LDA run on CaNiBN (space group P4/nmm) finished: μs (repulsion due to spin fluctuations) = 0.03